Calculated properties

Within r2SCAN+rVV10, orthorhombic Mo3VS8 [Pmm2, No. 25] is found to have a conventional cell volume of 213.4 Å³ and a number of atoms in the cell of 12.
monoclinic CuAg3 [C2/m, No. 12] was studied in r2SCAN meta-GGA, where its unit cell volume equals 253.4 Å³ and its number of atoms in the cell equals 16.